| Crystal | Symmetry | Case | Method | Result |
|---|---|---|---|---|
| rhombohedral LiIr2AgO6 | R3, rhombohedral | ε_[11-20] = +2%, uniaxial | r2SCAN meta-GGA | DOS near EF (about ±0.2 eV) 0.635 states/eV per atom |
| triclinic K2TlCu2Cl6 | P-1, triclinic | - | HSE06 hybrid DFT | magnitude of the largest Cu magnetic moment within atomic spheres 0.43 μB |
| tetragonal MgCu9Sn2 | P-4m2, tetragonal | - | r2SCAN, quasi-harmonic to first order | αV/3 at 300 K (r2SCAN) 19.7 ppm/°C; thermodynamic Gruneisen parameter γth at T = 300 K from the r2SCAN meta-GGA 2.46; isochoric temperature derivative of pressure at 300 K from r2SCAN 7.04 MPa/K |
| B1 yttrium(III) nitride | - | ε_[001] = -1.5%, uniaxial | r2SCAN meta-GGA | wavenumber of the lowest-lying optical phonon at the Brillouin zone centre (negative if imaginary) 174.5 cm^-1 |
| tetragonal Cu2InBSe4 | I-4, tetragonal | Mg(In), at the chemical potential limit most favorable to the defect | r2SCAN with HSE06 band edges | ΔHf (EF = E_VBM + Eg/2) -0.14 eV |
| tetragonal ordered Cs0.25Rb0.25K0.5SrBi | I4mm, tetragonal | (001) in-plane biaxial strain of +1.6% | DD-PBE0 | calculated band gap 1.10 eV |
| cubic Mo2MnRu3Al2(111) | Pn-3m, cubic | - | r2SCAN meta-GGA | γ_surf 2.47 J/m² |
| triclinic Mo2AlGe3 | P1, triclinic | - | r2SCAN meta-GGA | (ρλ)_max (worst transport axis) 40.1 ×10⁻¹⁶ Ω m² |